r2SCAN+DMFT at 600 K with a fixed double counting, paramagnetic gives titanium manganese germanide (TiMnGe) (P-62m) (double counting: fixed, bands: r2scan, kelvin: 600) a computed paramagnetic-phase band gap from dynamical mean-field theory of 0.0 eV, a long-time μ_loc (DMFT) of 1.35 μB and an instantaneous local moment from dynamical mean-field theory of 2.38 μB.
PBEsol+DMFT at 600 K with a fixed double counting, paramagnetic gives Fe3Ni2 intermetallic (P4/mmm) a computed paramagnetic-phase band gap from dynamical mean-field theory of 0.0 eV, a maximum DMFT instantaneous local moment √⟨m_z²⟩ of 2.56 μB and a largest PM-state long-lived site magnetic moment along one axis calculated with DMFT of 2.17 μB.